{"compound": "Ga3P2Sb", "space_group": "No. 44", "method": "r²SCAN", "unit-cell volume [Å³]": 273.7, "number of formula units Z": 2, "volume per atom [Å³]": 22.80}
{"compound": "NbTaLiNaO6", "space_group": "No. 146", "method": "GGA-PBE", "unit cell volume (hexagonal axes) [Å³]": 353.1, "number of formula units Z": 3}